ZrMnZn11 (C2/m); r2SCAN; logarithmic derivative of the magnetic moment with respect to volume: 0.57; B: 103 GPa
ZrCo4Al (F-43m); r2SCAN; logarithmic derivative of the magnetic moment with respect to volume: 1.84; B: 160 GPa